Simulation summary

At the RPA+ on HSE06's orbitals level, interstitial helium diffusion in ZnO (wurtzite, charge state 0) (remark: this method missed its lab check) shows an energy barrier to migration along [0 0 1] of 0.98 eV.
According to HSE, interstitial tantalum diffusion in Si (diamond-cubic, charge state 0, unpaired electrons: 1) (remark: If the spin changes on the way, to 3 unpaired electrons, the barrier in r2SCAN could be as low as 2.43 eV; If the spin changes on the way, to 3 unpaired electrons, the barrier in HSE06 could be as low as 2.36 eV) has a migration energy for three-dimensional diffusion of 2.58 eV.